First-principles data

Q: What does DFT-HSE06 give for C3H5N2NaO4S [P21/c]?
A: The theoretical least direct gap is 6.30 eV and the theoretical band gap with spin-orbit coupling is 6.27 eV.

Task: estimate the DFT-HSE06 result for LiSGaF (LiSrGaF6) [P-31c].
Answer: theoretical least direct gap 9.00 eV and theoretical band gap with spin-orbit coupling 8.95 eV